Computed values

According to MACE-MPA-0 (machine-learned potential), hafnium digermanide [Cmcm] has a unit cell volume of 214.1 Å³ and a number of atoms in the cell of 12.
According to r²SCAN, VLiAs [Pnma] has a unit cell volume (Z = 4) of 177.0 Å³.
According to HSE06, In3AlMg2Se8 [R-3m] has a unit cell volume (hexagonal axes) of 1047 Å³ and a number of atoms in the cell of 42.
According to LDA, 3R-gallium selenide has a unit cell volume (hexagonal axes) of 284.1 Å³ and a number of formula units Z of 6.
According to GGA-PBE, Pt2Co2SiGe [Pm] has a unit cell volume (12 atoms) of 159.2 Å³.
According to GGA-PBEsol, WMo2Pt [Ama2] has a unit cell volume (16 atoms) of 245.0 Å³.
According to r²SCAN, CaPdCuZn [R3m] has a unit cell volume (hexagonal axes) of 233.7 Å³ and a number of atoms in the cell of 12.
At the r²SCAN level, Rh3Zr7 [P6_3mc] shows a unit cell volume of 417.2 Å³ and a number of atoms in the cell of 20.
According to AM05, NbWMo2 [P4/mmm] has a unit cell volume (Z = 1) of 63.38 Å³.
According to MACE-MPA-0 (machine-learned potential), RuCoSi4 [P4/mmm] has a unit cell volume (6 atoms) of 83.65 Å³.
At the PET-OMat-S (machine-learned potential) level, RbKSe [F-43m] shows a unit cell volume of 503.0 Å³ and a number of atoms in the cell of 12.
At the optB88-vdW level, ZrAuCl6 [P-1] shows a unit cell volume of 201.0 Å³ and a number of atoms in the cell of 8.
According to r²SCAN, CoTaGe [P4_2/mmc] has a unit cell volume of 94.26 Å³, a number of formula units Z of 2 and a volume per atom of 15.71 Å³.
According to GGA-PBEsol, Sn3SSeTe [I4mm] has a unit cell volume of 327.4 Å³ and a number of formula units Z of 2.
At the r2SCAN+rVV10 level, NaCsGe2Cl6 [Fm-3m] shows a unit cell volume of 1121 Å³ and a number of atoms in the cell of 40.
At the GGA-PBEsol level, Cd2HgMgTe4 [R3m] shows a unit cell volume (hexagonal axes) of 817.0 Å³ and a number of formula units Z of 3.
At the PET-OMAD-S (machine-learned potential) level, VTaZrSi6 [P2] shows a unit cell volume of 129.0 Å³ and a number of formula units Z of 1.
At the r2SCAN+rVV10 level, PbV2O6 [P-3] shows a unit cell volume of 113.9 Å³ and a number of formula units Z of 1.
According to r²SCAN, Ti3Ca2O8 [C2/m] has a unit cell volume of 319.5 Å³, a number of formula units Z of 2 and a volume per atom of 12.29 Å³.
According to HSE06, La2CuGeAl6 [P4mm] has a unit cell volume of 202.0 Å³ and a number of atoms in the cell of 10.
According to GGA-PBE, half-Heusler PbNiHf has a unit cell volume of 240.6 Å³ and a number of atoms in the cell of 12.
At the MACE-MPA-0 (machine-learned potential) level, ordered Cd0.75Hg0.25O [Pmn2_1] shows a unit cell volume (16 atoms) of 279.7 Å³.
At the GGA-PBEsol level, PdLaH4 [Cmcm] shows a unit cell volume (Z = 4) of 246.2 Å³ and a volume per atom of 10.26 Å³.
At the revPBE level, Cu [Fm-3m] shows a unit cell volume (4 atoms) of 49.04 Å³.
According to r²SCAN, Zr8N5 [P-4m2] has a unit cell volume (13 atoms) of 194.8 Å³.
At the SevenNet-l3i5 (machine-learned potential) level, Ga8Al2N4As3P3 [Pm] shows a unit cell volume of 353.6 Å³, a number of formula units Z of 1 and a volume per atom of 17.68 Å³.
According to GGA-PBE, BAlP2 [P3m1] has a unit cell volume (Z = 1) of 64.65 Å³.
At the r²SCAN level, AlAgYLa [P4mm] shows a unit cell volume of 102.5 Å³, a number of formula units Z of 1 and a volume per atom of 25.61 Å³.
According to r²SCAN, PtPdB [Cm] has a unit cell volume (24 atoms) of 310.2 Å³.
At the rVV10 level, Hg2Li [P6/mmm] shows a unit cell volume (Z = 1) of 67.74 Å³.
At the r²SCAN level, δ-TiH2 [Fm-3m] shows a unit cell volume (12 atoms) of 85.47 Å³.
At the PET-OMat-S (machine-learned potential) level, Ti3IrSi4 [Pm] shows a unit cell volume of 116.2 Å³ and a number of atoms in the cell of 8.